DFT results

At the r²SCAN+U level, LaNi2NO5 [C2/m] shows a volume of 12.4 Å³ per atom.
At the r²SCAN+rVV10 level, BaPtBiAs [Cmcm] shows a resistivity times mean free path along worst axis of 78.2 ×10⁻¹⁶ Ω m².
At the r²SCAN+U level, CaFe2(P2O7)2 [P-1] shows a Curie temperature of 31 K, a mean field temperature of 47 K, a Curie Weiss temperature of -57 K and a magnon bandwidth of 5.4 meV.
According to r²SCAN, Sc4C2SbTe [P-6m2] has a volume of 18.1 Å³ per atom.